DFT results

According to GW (G0W0 from r2SCAN), ordered Ba1.5Sr0.5CaMoO6 (P-4m2) has a VBM quasiparticle weight Z of 0.74, a Z_CBM of 0.79 and a calculated band gap including spin-orbit coupling of 3.87 eV.

At the hybrid DFT (HSE06) level, Sr2ZnAsBi (Cmc21) shows a calculated VBM–CBM gap of 0.61 eV.

At the DFT (r2SCAN) level, Ca2Zn5Ge3 (Ibam) shows a Zn–Ge nearest-neighbor distance of 2.44 Å, a shortest Zn–Zn bond length of 2.54 Å and a Ca–Ge nearest-neighbor distance of 3.16 Å.

At the DFT (r2SCAN) level, Sr6NiPt (P-31c) shows a volume magnetization μ_0M of 0.004 T and a spin polarisation at the Fermi level of 13 %.

At the hybrid DFT (HSE06) level, Mo_Ni at the NiGe(001)/Ge(001) interface (areal density 1.03 × 10¹⁴ cm⁻²) (remark: the contact is strongly strained; an idealized interface; the same calculation in r2SCAN failed its lab check) shows an energy to move the impurity from the main interface site to the Ni site in the fifth NiGe atomic layer of 0.00 eV and a dopant energy on the Ni sublattice deep inside NiGe, relative to the primary interface site of 0.74 eV.

According to DFT (r2SCAN), RuNb3Zr2 (P63/mmc) has a perceptual lightness L* of 82, an a* coordinate in CIELAB color space of 3, a CIELAB b* of 6 and a CIELAB chroma of 7.

According to DFT (r2SCAN), Ti4GePN2 (P-6m2) has an unscreened free-carrier plasma energy ħω_p of 4.01 eV, a minimum principal-axis bare plasma energy ħω_p,min of 2.75 eV, a ħω of the lowest plasmon of 16.50 eV, a −ε_1/ε_2 at 633 nm of 0.07, a fraction of incident sunlight absorbed by an opaque specimen of 41 % and a fraction of daylight transmitted by a 10-nm-thick film of 22 %.

At the DFT (r2SCAN) level, Li25PdTe13 (Pmmm) shows a modulus of rigidity (G) of 17 GPa and a Young's modulus of 43 GPa.